With r2SCAN meta-GGA, we obtain for Y3Pd4Al7 (space group C2/m) an Y 4d PDOS at EF (states/eV/Y atom) of 0.79, a Pd 4d PDOS at EF (states/eV/Pd atom) of 0.17 and an Al 3p PDOS at EF (states/eV/Al atom) of 0.39. With r2SCAN meta-GGA, we obtain for Fe4N3 (space group I4/mmm, no. 139) (AFM stacking of FM (100) layers) a D(E) averaged from about 0.4 eV below to about 0.4 eV above EF of 0.713 states/eV per atom and a maximum local spin moment of 2.618 μ_B. With r2SCAN meta-GGA, we obtain for Ag3Zn6Al (space group P21/m, no. 11) an E_form of -0.03 eV/atom. With r2SCAN meta-GGA, we obtain for La3Ni4Al2 (space group C2/m, no. 12) a real dielectric function ε1(633 nm) of -3.1 and an imaginary part of the dielectric function at 633 nm of 20.